{"formula": "V2SiO7", "sg": "I-4", "xc": "PBE", "M_tot per f.u. [μ_B]": 0.00}
{"formula": "CsNdS2", "sg": "R-3m", "xc": "PBEsol", "remark": "other calculations of this phase find no net moment", "M_tot per f.u. [μ_B]": 3.0}